Calculated properties

crystal, space group, case, method, result
AlRhFeHf, -, "thin film exposing the (110) face, t ≈ 9 Å, outermost Al atoms replaced with In", DFT (r2SCAN), D(E) averaged from about 0.2 eV below to about 0.2 eV above E_F 0.400 states/eV per atom; spin polarization near E_F -17.51 %; max. atomic spin moment m_s 2.199 μ_B
ZnSrSi, #194, lattice fixed to that of BaZnSi, DFT (r2SCAN), D(E) averaged from about 0.2 eV below to about 0.2 eV above E_F 0.264 states/eV per atom; directionally averaged bare plasma frequency 2.182 eV; basal-plane Drude plasma energy ħω_p 2.525 eV; free-carrier plasma energy in the c direction 1.240 eV; directionally averaged resistivity–mean free path product 48.51 10⁻¹⁶ Ω m²; product of resistivity and electron mean free path in the ab plane 38.02 10⁻¹⁶ Ω m²
Al2Co3Ti, #123, -, DFT (r2SCAN), D(E) averaged from about 0.2 eV below to about 0.2 eV above E_F 0.381 states/eV per atom; spin polarization near E_F 62.60 %; max. atomic spin moment m_s 0.795 μ_B
Al5Ni2PtCo2, #123, "(1 0 1) facet, slab thickness = 11.1 Å", DFT-PBEsol, D(E) averaged from about 0.2 eV below to about 0.2 eV above E_F 0.588 states/eV per atom; spin polarization near E_F -7.60 %; max. atomic spin moment m_s 1.043 μ_B
CsAgF5, C2/m, -, DFT-PBEsol, D(E) averaged from about 0.2 eV below to about 0.2 eV above E_F 0.074 states/eV per atom
ZnCuAgGeTe4, #82, under biaxial strain of +1.5% in the (001) plane, r²SCAN-L, D(E) averaged from about 0.2 eV below to about 0.2 eV above E_F 0.094 states/eV per atom
Fe6Co, R-3m, -, DFT (r2SCAN), D(E) averaged from about 0.2 eV below to about 0.2 eV above E_F 0.579 states/eV per atom; spin polarization near E_F -58.22 %; G_Hill 72.84 GPa; E_VRH 193.0 GPa; second-order elastic constant C11 285.8 GPa; second-order elastic constant C12 152.8 GPa
dimanganese nitride, #194, under biaxial strain of +1.2% in the (0001) plane, vdW-DF-cx, D(E) averaged from about 0.2 eV below to about 0.2 eV above E_F 0.846 states/eV per atom; strain energy per atom 4.843 meV per atom; average in-plane stress (σ_xx + σ_yy)/2 (tensile > 0) 7.488 GPa